We ran r²SCAN on C1 S3 Te4 Y8 (space group R-3m) and found that its convex hull distance ΔE$_{hull}$ is 20 meV atom⁻¹, its cohesive energy (E$_{coh}$) is 5.39 eV atom⁻¹, its total density of states (TDOS) at E$_F$ is 0.34 per eV per atom, its bare Sommerfeld coefficient is 12.8 mJ/(mol K²), its mass per unit volume is 5.64 g/cc and its formation energy with SOC is -1.732 eV atom⁻¹.
We ran r²SCAN on Ga1 Nb4 Si1 (space group P4/mcc) and found that its convex hull distance ΔE$_{hull}$ is 41 meV atom⁻¹, its cohesive energy (E$_{coh}$) is 6.03 eV atom⁻¹, its total density of states (TDOS) at E$_F$ is 0.65 per eV per atom, its bare Sommerfeld coefficient is 9.24 mJ/(mol K²) and its mass per unit volume is 7.80 g/cc.
We ran r²SCAN on Pd1 Tc1 Zr2 (space group Fm-3m) and found that its convex hull distance ΔE$_{hull}$ is 65 meV atom⁻¹, its cohesive energy (E$_{coh}$) is 5.99 eV atom⁻¹, its total density of states (TDOS) at E$_F$ is 0.74 per eV per atom, its bare Sommerfeld coefficient is 6.96 mJ/(mol K²) and its mass per unit volume is 8.90 g/cc.
We ran r²SCAN on Ti3GaO (space group Cmcm) and found that its convex hull distance ΔE$_{hull}$ is 0.0 meV atom⁻¹, its cohesive energy (E$_{coh}$) is 5.40 eV atom⁻¹, its total density of states (TDOS) at E$_F$ is 0.65 per eV per atom, its bare Sommerfeld coefficient is 7.70 mJ/(mol K²) and its mass per unit volume is 5.67 g/cc.
We ran r²SCAN on Mg8Ni2In (space group C2/m) and found that its convex hull distance ΔE$_{hull}$ is 69 meV atom⁻¹, its cohesive energy (E$_{coh}$) is 2.35 eV atom⁻¹, its total density of states (TDOS) at E$_F$ is 0.36 per eV per atom, its bare Sommerfeld coefficient is 9.3 mJ/(mol K²) and its mass per unit volume is 3.20 g/cc.
When Ge1 Te1 Zr2 (space group R3m) is calculated with r²SCAN, the convex hull distance ΔE$_{hull}$ is 24 meV atom⁻¹, the cohesive energy (E$_{coh}$) is 5.35 eV atom⁻¹, the total density of states (TDOS) at E$_F$ is 0.10 per eV per atom, the bare Sommerfeld coefficient is 0.96 mJ/(mol K²), the mass per unit volume is 7.01 g/cc and the formation energy with SOC is -0.964 eV atom⁻¹.
We ran r²SCAN on In1 Pd4 Sb3 Sr2 (space group P-4m2) and found that its convex hull distance ΔE$_{hull}$ is 5 meV atom⁻¹, its cohesive energy (E$_{coh}$) is 3.83 eV atom⁻¹, its total density of states (TDOS) at E$_F$ is 0.52 per eV per atom, its bare Sommerfeld coefficient is 12.2 mJ/(mol K²), its mass per unit volume is 7.74 g/cc and its formation energy with SOC is -0.823 eV atom⁻¹.
When Au4 Ba7 Zn1 (space group Cm) is calculated with r²SCAN, the convex hull distance ΔE$_{hull}$ is 46 meV atom⁻¹, the cohesive energy (E$_{coh}$) is 2.99 eV atom⁻¹, the total density of states (TDOS) at E$_F$ is 0.68 per eV per atom, the bare Sommerfeld coefficient is 19.2 mJ/(mol K²), the mass per unit volume is 6.06 g/cc and the formation energy with SOC is -0.528 eV atom⁻¹.
We ran r²SCAN on Cu4 Mg4 Y3 (space group Immm) and found that its convex hull distance ΔE$_{hull}$ is 57 meV atom⁻¹, its cohesive energy (E$_{coh}$) is 3.30 eV atom⁻¹, its total density of states (TDOS) at E$_F$ is 0.72 per eV per atom, its bare Sommerfeld coefficient is 18.6 mJ/(mol K²) and its mass per unit volume is 4.52 g/cc.
When TbFeSi (space group P4/nmm) is calculated with r²SCAN, the convex hull distance ΔE$_{hull}$ is 53 meV atom⁻¹, the total density of states (TDOS) at E$_F$ is 0.77 per eV per atom, the bare Sommerfeld coefficient is 5.43 mJ/(mol K²), the mass per unit volume is 7.37 g/cc and the net magnetisation without the 4f contribution is 0.00 μB per formula unit.
We ran r²SCAN on YSc2Cu (space group Immm) and found that its convex hull distance ΔE$_{hull}$ is 80 meV atom⁻¹, its cohesive energy (E$_{coh}$) is 4.09 eV atom⁻¹, its total density of states (TDOS) at E$_F$ is 1.16 per eV per atom, its bare Sommerfeld coefficient is 10.96 mJ/(mol K²) and its mass per unit volume is 4.38 g/cc.
We ran r²SCAN on Sc2Ni6Al (space group P-3m1) and found that its convex hull distance ΔE$_{hull}$ is 81 meV atom⁻¹, its cohesive energy (E$_{coh}$) is 4.81 eV atom⁻¹, its total density of states (TDOS) at E$_F$ is 0.55 per eV per atom, its bare Sommerfeld coefficient is 11.70 mJ/(mol K²) and its mass per unit volume is 6.56 g/cc.
We ran r²SCAN on Au7 Ca1 Pd5 (space group Imm2) and found that its convex hull distance ΔE$_{hull}$ is 44 meV atom⁻¹, its cohesive energy (E$_{coh}$) is 3.83 eV atom⁻¹, its total density of states (TDOS) at E$_F$ is 0.42 per eV per atom, its bare Sommerfeld coefficient is 12.7 mJ/(mol K²), its mass per unit volume is 13.94 g/cc and its formation energy with SOC is -0.251 eV atom⁻¹.
We ran r²SCAN on Al1 Au4 Mg2 Sc1 (space group R-3m) and found that its convex hull distance ΔE$_{hull}$ is 68 meV atom⁻¹, its cohesive energy (E$_{coh}$) is 3.71 eV atom⁻¹, its total density of states (TDOS) at E$_F$ is 0.39 per eV per atom, its bare Sommerfeld coefficient is 7.28 mJ/(mol K²), its mass per unit volume is 10.74 g/cc and its formation energy with SOC is -0.641 eV atom⁻¹.
We ran r²SCAN on Ir2 Sc2 Zn1 (space group C2/c) and found that its convex hull distance ΔE$_{hull}$ is 123 meV atom⁻¹, its cohesive energy (E$_{coh}$) is 5.57 eV atom⁻¹, its total density of states (TDOS) at E$_F$ is 0.35 per eV per atom, its bare Sommerfeld coefficient is 4.20 mJ/(mol K²), its mass per unit volume is 10.1 g/cc and its formation energy with SOC is -0.807 eV atom⁻¹.
When Hf3 Mn2 Si3 (space group Cmcm) is calculated with r²SCAN, the convex hull distance ΔE$_{hull}$ is 43 meV atom⁻¹, the cohesive energy (E$_{coh}$) is 5.66 eV atom⁻¹, the total density of states (TDOS) at E$_F$ is 0.54 per eV per atom, the bare Sommerfeld coefficient is 10.16 mJ/(mol K²), the mass per unit volume is 9.48 g/cc and the formation energy with SOC is -0.715 eV atom⁻¹.
We ran r²SCAN on ScPtZnIn (space group F-43m) and found that its convex hull distance ΔE$_{hull}$ is 71 meV atom⁻¹, its cohesive energy (E$_{coh}$) is 4.11 eV atom⁻¹, its total density of states (TDOS) at E$_F$ is 0.42 per eV per atom, its bare Sommerfeld coefficient is 3.92 mJ/(mol K²), its mass per unit volume is 9.95 g/cc and its formation energy with SOC is -0.706 eV atom⁻¹.
When PbBi2NpO8 (space group Cmmm) is calculated with r²SCAN, the convex hull distance ΔE$_{hull}$ is 149 meV atom⁻¹, the cohesive energy (E$_{coh}$) is 4.55 eV atom⁻¹, the total density of states (TDOS) at E$_F$ is 0.26 per eV per atom, the bare Sommerfeld coefficient is 7.4 mJ/(mol K²), the mass per unit volume is 8.53 g/cc and the formation energy with SOC is -1.605 eV atom⁻¹.
We ran r²SCAN on SrIr2Si2 (space group P4/nmm) and found that its convex hull distance ΔE$_{hull}$ is 81 meV atom⁻¹, its cohesive energy (E$_{coh}$) is 5.96 eV atom⁻¹, its total density of states (TDOS) at E$_F$ is 0.40 per eV per atom, its bare Sommerfeld coefficient is 4.75 mJ/(mol K²), its mass per unit volume is 9.96 g/cc and its formation energy with SOC is -0.870 eV atom⁻¹.
When Sc3Se3S (space group I4132) is calculated with r²SCAN, the convex hull distance ΔE$_{hull}$ is 28 meV atom⁻¹, the cohesive energy (E$_{coh}$) is 5.23 eV atom⁻¹, the total density of states (TDOS) at E$_F$ is 0.42 per eV per atom, the bare Sommerfeld coefficient is 6.86 mJ/(mol K²) and the mass per unit volume is 4.35 g/cc.
We ran r²SCAN on HfMnAl2 (space group Cmcm) and found that its convex hull distance ΔE$_{hull}$ is 89 meV atom⁻¹, its cohesive energy (E$_{coh}$) is 4.55 eV atom⁻¹, its total density of states (TDOS) at E$_F$ is 0.26 per eV per atom, its bare Sommerfeld coefficient is 2.44 mJ/(mol K²), its mass per unit volume is 7.22 g/cc and its formation energy with SOC is -0.359 eV atom⁻¹.
When Zn3Ta14S24 (space group P1) is calculated with r²SCAN, the convex hull distance ΔE$_{hull}$ is 3 meV atom⁻¹, the cohesive energy (E$_{coh}$) is 5.73 eV atom⁻¹, the total density of states (TDOS) at E$_F$ is 0.05 per eV per atom, the bare Sommerfeld coefficient is 4.5 mJ/(mol K²), the mass per unit volume is 7.79 g/cc and the formation energy with SOC is -1.172 eV atom⁻¹.
We ran r²SCAN on ZrTi2Co (space group Pnma) and found that its convex hull distance ΔE$_{hull}$ is 84 meV atom⁻¹, its cohesive energy (E$_{coh}$) is 5.07 eV atom⁻¹, its total density of states (TDOS) at E$_F$ is 0.98 per eV per atom, its bare Sommerfeld coefficient is 9.24 mJ/(mol K²) and its mass per unit volume is 6.07 g/cc.
We ran r²SCAN on GdSbS (space group P4/nmm) and found that its convex hull distance ΔE$_{hull}$ is 1 meV atom⁻¹, its cohesive energy (E$_{coh}$) is 4.78 eV atom⁻¹, its total density of states (TDOS) at E$_F$ is 0.09 per eV per atom, its bare Sommerfeld coefficient is 0.66 mJ/(mol K²), its mass per unit volume is 7.09 g/cc and its formation energy with SOC is -1.608 eV atom⁻¹.